DFT results

Compound & Space group & Functional & Remark & Result \\
\hline
Ba2TiSnO6 & P4mm, #99 & rigid-ion Morse (force field) & doubtful & conventional cell volume (Z = 1) 134.1 Å³ \\
hafnium disulfide (HfS2) & P42/mnm, #136 & DFT (PBEsol) & doubtful & cell volume V 132.9 Å³; number of atoms in the cell 6 \\
Sr2OsC2 & P-3m1, #164 & r2SCAN meta-GGA & - & cell volume V 106.7 Å³; number of atoms in the cell 5; volume per atom 21.34 Å³ \\
Sr2PbHfO6 & Pmm2, #25 & MACE-MPA-0 (machine-learned potential) & - & unit-cell volume 150.8 Å³; number of formula units Z 1 \\